crystal	symmetry	system	functional	remark	result
Ba2ZrTiS6	R-3m, #166	mobile holes (h⁺)	r²SCAN with spin–orbit coupling	The undoped crystal's own electrons and holes change the coefficient by 10 μV/K or more up to 10¹⁸ per cm³ at 300 K, up to 10¹⁹ at 600 K and up to 10²⁰ at 900 K, and the second set's often at heavier doping and lower temperature too. Those values, of which some even have their sign reversed, hang on the gap, and on giving electrons and holes the same relaxation time. r2SCAN usually makes a gap too narrow. HSE06 gives these bands a gap of 0.64 eV	thermopower S with 1e+18 carriers/cm³ at 600 K -61 uV/K; thermopower S with 1e+19 carriers/cm³ at 600 K 132 uV/K; thermopower S with 1e+20 carriers/cm³ at 600 K 233 uV/K; thermopower S with 1e+21 carriers/cm³ at 600 K 122 uV/K
Hf2MoRu	P4/mmm, #123	-	r²SCAN	-	reflectivity at 450 nm 48 %; reflectivity at 550 nm 53 %; reflectivity at 633 nm 51 %; reflectivity at 650 nm 51 %
FeCl2	C2/m, #12	-	r²SCAN+U+rVV10	-	V_zz at the Fe nucleus 20.3 ×10²¹ V/m²; η_Q(Fe) 0.10; V_zz at the Cl nucleus -2.56 ×10²¹ V/m²; η_Q(Cl) 0.21; Cl NQCC (absolute value) 5.06 MHz; highest zero-field quadrupole resonance frequency of the Cl nuclei 2.55 MHz
Hf5Co6Zn	Immm	-	r²SCAN	-	J_s 0.27 T; spin polarization of the density of states at the Fermi level 71 %
BaY2MgO5	Immm, #71	300 K	r²SCAN	-	50% quantile of the κ_L-weighted phonon frequency distribution 85 cm^-1; 90% quantile of the κ_L-weighted phonon frequency distribution 417 cm^-1
La4SiTeSe2	P2/m	-	r²SCAN+rVV10	-	ε″ (interband, 3 eV) 5.4; ε″ (interband, 5 eV) 8.6
GaAl5P2As4	P3m1, #156	neutral vacancy on the Al sublattice (VAl) (site 4 of 5), 48-atom host supercell	r²SCAN	doubtful: the moment doesn't fit the electron count, so bands are partly filled on this k-mesh	cell spin magnetic moment 1.222 μ_B; maximum site-projected spin moment 0.308 μ_B
Lu3Al5O12	Ia-3d	-	r²SCAN	-	vibrational Helmholtz energy A_vib at 50 K 80 meV atom⁻¹; vibrational Helmholtz energy A_vib at 100 K 79 meV atom⁻¹; vibrational Helmholtz energy A_vib at 200 K 73 meV atom⁻¹; vibrational Helmholtz energy A_vib at 298 K 60 meV atom⁻¹; vibrational Helmholtz energy A_vib at 600 K -12 meV atom⁻¹; vibrational Helmholtz energy A_vib at 1000 K -161 meV atom⁻¹
ZnIn2Se2S2	P1, #1	vacancy on the Zn sublattice (VZn)	DD-RSH-CAM	further charges may be stable	(3+/2+) triple donor level above the valence band 0.11 eV; (3+/2+) triple donor level below the conduction band 2.51 eV; (2+/0) transition level above the valence band 0.56 eV; (2+/0) transition level below the conduction band 2.06 eV; (0/-) acceptor level above the valence band 1.23 eV; (0/-) acceptor level below the conduction band 1.39 eV
RbPu2Cl5	I4/mcm, #140	-	r²SCAN+rVV10	-	theoretical energy gap including spin-orbit interaction 0.00 eV
Sn3Pb3S2Se4	C2, #5	-	optB86b-vdW	doubtful: it includes the strain energy of another functional's geometry	mixing enthalpy with respect to Immm Pb3SSe2 and Immm Sn3SSe2 2.719 meV atom⁻¹
glassy Ga2O3–In2O3–ZnO (27.3 mol% Ga2O3, 24.2 mol% In2O3, 48.5 mol% ZnO)	-	-	r²SCAN+rVV10	a learned potential made the glass	minimum thermal conductivity κ_min at room temperature from the Cahill model 0.93 W/m-K; Cahill–Pohl κ_min in the high-temperature limit 1.0 W/m-K; longitudinal acoustic (LA) sound velocity v_LA 4.98 km s⁻¹; transverse speed of sound 2.57 km s⁻¹
Ag2Ni2AsO6	C2/m	-	r²SCAN	the magnetic order is undecided	largest atomic magnetic moment 1.34 μ_B; J_s 0.26 T; absolute DOS spin polarization at E_F 100 %; energy of the lowest non-ferromagnetic order relative to the ferromagnetic state 0.0 meV per magnetic atom
glassy Si0.95B0.05O0.282N1.129	-	-	r²SCAN+rVV10	a learned potential made the glass	mass per unit volume 2.941 g/cm3; modulus of elasticity 223.947 GPa; average coordination number of the cations 3.968; average bond length d_avg 1.714 Å; per-atom formation energy -1.365 eV atom⁻¹
KVO2(IO3)2·H2O	P212121	-	r²SCAN shifted to the HSE06 gap	-	index of refraction along a at a wavelength of 589 nm 1.91; b-axis refractive index at 589 nm 1.97; refractive index for 589 nm light polarised parallel to the c-axis 2.00
Na3BiHg2O6	C2/m, #12	-	HSE	-	theoretical direct band gap 1.45 eV; theoretical energy gap including spin-orbit interaction 1.35 eV; theoretical minimum direct band gap with spin-orbit coupling 1.43 eV